Simulation summary

crystal  symmetry  case  theory  remark  result
LaNi2RuGa4  R-3m  -  r²SCAN  -  resistivity–mean free path product along the worst axis 37.7 ×10⁻¹⁶ Ω m²
TiW  Amm2  -  r²SCAN  -  single-crystal elastic constant C11 305 GPa; single-crystal elastic constant C12 161 GPa; single-crystal elastic constant C13 153 GPa; single-crystal elastic constant C22 297 GPa; single-crystal elastic constant C23 154 GPa; single-crystal elastic constant C33 301 GPa
AcOCl  P4/nmm  -  r²SCAN  -  magnetization M 0.00 μB/atom
Li8TaNb7O24  R3  -  r2SCAN+SOC  -  r²SCAN energy gap with spin-orbit interaction 3.96 eV
Sc5Au  C2/m  -  r2SCAN+D3(BJ)  -  V/N 22.4 Å^3/atom
Cs3Y3ThTe8  R-3m  -  r2SCAN+rVV10  -  formation enthalpy -1.62 eV atom⁻¹
GaSb3(PO4)6  R3  at 600 K  r²SCAN  -  percentage ratio of third-order to harmonic forces under classical thermal sampling 18; 4ph percentage of the scattering rate of heat-carrying modes 41; wave-like tunneling share of κL in percent 55
Ga5AgS8  F-43m  -  LDA  -  formation enthalpy -0.69 eV atom⁻¹
SrIn  Fdd2  (010) surface, top layer Sr, then Sr and 2 In  r²SCAN  -  specific surface energy 0.42 J/m2
AcPd3Au2  P6/mmm  -  r²SCAN  -  colour parameter L* 80; CIE 1976 a* coordinate 0.00; color parameter b* 3; CIELAB chroma 3
Pd5AuAs  P4/mmm  -  r²SCAN  -  single-crystal elastic constant C11 212 GPa; single-crystal elastic constant C12 146 GPa; single-crystal elastic constant C13 138 GPa; single-crystal elastic constant C33 221 GPa; single-crystal elastic constant C44 53.6 GPa; single-crystal elastic constant C66 63.1 GPa
ordered BaIn0.5Ga2Al1.5  P-4m2  -  r²SCAN  metallic, and in good metals electrons carry most of the heat  K/μ 1.50; longitudinal sound velocity vL 4.37 km s⁻¹; transverse acoustic velocity 2.59 km s⁻¹; mean sound speed 2.87 km s⁻¹; T_Debye 298 K; theoretical minimum κL 0.65 W/m-K
Bi2RuAlO6  R-3  +1% biaxial strain in the (0001) plane  PBEsol  -  magnetization M 0.10 μB/atom
Cs24Sn7As2Te23  P1  (011) surface  r²SCAN  perhaps lowered by a distortion  specific surface energy 0.22 J/m2
MgSiF6  R-3  electrons  HSE06+SOC  -  thermopower at 300 K for a doping level of 1e+18 cm⁻³ -419 μV K⁻¹; thermopower at 300 K for a doping level of 1e+19 cm⁻³ -227 μV K⁻¹; thermopower at 300 K for a doping level of 1e+20 cm⁻³ -76 μV K⁻¹
PbHg2Cl6  P-1  -  HSE06  -  computed bandgap 3.57 eV